First-principles data

Calculations on SrScZn2Ga2 in P-3m1 with DFT-r2SCAN yield a bare conduction-electron plasma energy Ep of 3.88 eV, a minimum unscreened ħω_p over polarizations of 3.14 eV, a lowest plasmon energy ħω_pl of 12.74 eV, a plasmonic figure of merit −ε′/ε″ at 633 nm of 0.04, an αs (opaque sample) of 48 % and a luminous transmittance of a 10 nm thick film of 25 %.

With DFT-r2SCAN, we obtain for Zr6C2ON3 in C2/m a bare conduction-electron plasma energy Ep of 4.99 eV, a minimum unscreened ħω_p over polarizations of 4.01 eV, a lowest plasmon energy ħω_pl of 2.76 eV, an above-plasmon transparency window width of 0.00 eV, a plasmonic figure of merit −ε′/ε″ at 633 nm of 2.0 and an αs (opaque sample) of 29 %.

With DFT-r2SCAN, we obtain for Ti4C2ON in R-3m a bare conduction-electron plasma energy Ep of 5.40 eV, a minimum unscreened ħω_p over polarizations of 4.06 eV, a lowest plasmon energy ħω_pl of 12.18 eV, a plasmonic figure of merit −ε′/ε″ at 633 nm of 0.34, an αs (opaque sample) of 43 % and a luminous transmittance of a 10 nm thick film of 60 %.

Calculations on CeIr3 in R-3m with DFT-r2SCAN yield a bare conduction-electron plasma energy Ep of 2.32 eV, a minimum unscreened ħω_p over polarizations of 2.19 eV, a lowest plasmon energy ħω_pl of 14.17 eV, a plasmonic figure of merit −ε′/ε″ at 633 nm of 0.28, an αs (opaque sample) of 33 % and a luminous transmittance of a 10 nm thick film of 15 %.

Calculations on Ag2V3TeS6 in Amm2 with DFT-r2SCAN yield a bare conduction-electron plasma energy Ep of 1.46 eV, a minimum unscreened ħω_p over polarizations of 0.78 eV, a lowest plasmon energy ħω_pl of 20.07 eV, an αs (opaque sample) of 60 %, a luminous transmittance of a 10 nm thick film of 32 % and a spectral width of the indefinite-permittivity range of 0.00 eV.

Calculations on Sc6SiAs2S3 in C2/m with DFT-r2SCAN yield a bare conduction-electron plasma energy Ep of 4.26 eV, a minimum unscreened ħω_p over polarizations of 4.20 eV, a lowest plasmon energy ħω_pl of 18.11 eV, an αs (opaque sample) of 59 %, a luminous transmittance of a 10 nm thick film of 41 % and a spectral width of the indefinite-permittivity range of 0.00 eV.

Calculations on SrRhN in P42/mmc with DFT-r2SCAN yield a bare conduction-electron plasma energy Ep of 5.20 eV, a minimum unscreened ħω_p over polarizations of 1.84 eV, a lowest plasmon energy ħω_pl of 10.78 eV, a plasmonic figure of merit −ε′/ε″ at 633 nm of 0.45 and an αs (opaque sample) of 44 %.

With DFT-r2SCAN, we obtain for Ti3Ni4Ga in P4/mmm a bare conduction-electron plasma energy Ep of 4.06 eV, a minimum unscreened ħω_p over polarizations of 3.77 eV, a lowest plasmon energy ħω_pl of 15.11 eV, an αs (opaque sample) of 46 %, a luminous transmittance of a 10 nm thick film of 24 % and a spectral width of the indefinite-permittivity range of 0.00 eV.

Calculations on Mg5Au2Zn in Pbam with DFT-r2SCAN yield a bare conduction-electron plasma energy Ep of 6.32 eV, a minimum unscreened ħω_p over polarizations of 6.13 eV, a lowest plasmon energy ħω_pl of 11.08 eV, a plasmonic figure of merit −ε′/ε″ at 633 nm of 1.6, an αs (opaque sample) of 17 % and a luminous transmittance of a 10 nm thick film of 23 %.

Calculations on Pd3Ag3Au2 in Pmmm with DFT-r2SCAN yield a bare conduction-electron plasma energy Ep of 6.23 eV, a minimum unscreened ħω_p over polarizations of 5.97 eV, a plasmonic figure of merit −ε′/ε″ at 633 nm of 0.45, an αs (opaque sample) of 35 %, a luminous transmittance of a 10 nm thick film of 32 % and a spectral width of the indefinite-permittivity range of 0.00 eV.

Calculations on LaMgNiSn2 in P4/nmm with DFT-r2SCAN yield a bare conduction-electron plasma energy Ep of 3.55 eV, a minimum unscreened ħω_p over polarizations of 1.84 eV, a lowest plasmon energy ħω_pl of 13.11 eV, an αs (opaque sample) of 47 %, a luminous transmittance of a 10 nm thick film of 26 % and a spectral width of the indefinite-permittivity range of 0.00 eV.

With DFT-r2SCAN, we obtain for Ca2Mg2Zn in C2/c a bare conduction-electron plasma energy Ep of 3.84 eV, a minimum unscreened ħω_p over polarizations of 2.95 eV, a lowest plasmon energy ħω_pl of 10.27 eV, a plasmonic figure of merit −ε′/ε″ at 633 nm of 1.5, an αs (opaque sample) of 24 % and a luminous transmittance of a 10 nm thick film of 41 %.